Calculated properties

| compound | method | signed inversion gap at the HSE06 level (positive if normal, negative if inverted) [eV] | bandgap calculated using HSE06 with SOC [eV] | topological energy gap from the HSE06 hybrid functional [eV] |
|---|---|---|---|---|
| 1T-platinum(IV) sulfide | HSE06 with spin-orbit coupling | 2.82 | 1.42 | 0.00 |